Calculated properties

the Bethe-Salpeter equation (on r²SCAN's bands) run on orthorhombic RbF·H2O (space group Pnma, no. 62) finished: S_1 exciton binding energy (BSE) = 1.695 eV, E(S_1) − E(T_1) = 337.3 meV, oscillator strength of the first bright exciton along its strongest polarization direction = 2.9 per nm³, total oscillator strength per unit volume of the lowest-energy bright exciton = 0.96 per nm³, offset above S_1 of the lowest singlet exciton that is not optically dark = 0.000 meV, first bright exciton energy above S_1 = 0.000 meV
the Bethe-Salpeter equation (on r²SCAN's bands) run on rhombohedral K2SrCr2O8 (space group R-3m, no. 166) finished: S_1 exciton binding energy (BSE) = 2.677 eV, first bright exciton energy above S_1 = 354 meV, offset above S_1 of the lowest singlet exciton that is not optically dark = 354 meV, E(S_1) − E(T_1) = 462.7 meV
the Bethe-Salpeter equation (on r²SCAN's bands) run on rhombohedral Li3Sr2InO4 (space group R3m, no. 160), gap: G0W0 finished: S_1 exciton binding energy (BSE) = 0.389 eV, splitting between the lowest singlet exciton and the first bright exciton = 0.000 meV, offset above S_1 of the lowest singlet exciton that is not optically dark = 0.000 meV, total oscillator strength per unit volume of the lowest-energy bright exciton = 4.09 per nm³, oscillator strength of the first bright exciton along its strongest polarization direction = 6.1 per nm³, E(S_1) − E(T_1) = 191.9 meV
the Bethe-Salpeter equation (on r²SCAN's bands) run on monoclinic K3NbO4 (space group P2/c, no. 13), gap: G0W0 finished: S_1 exciton binding energy (BSE) = 1.662 eV, first bright exciton energy above S_1 = 77 meV, offset above S_1 of the lowest singlet exciton that is not optically dark = 19 meV, total oscillator strength per unit volume of the lowest-energy bright exciton = 0.22 per nm³, oscillator strength of the first bright exciton along its strongest polarization direction = 0.6 per nm³, E(S_1) − E(T_1) = 399.4 meV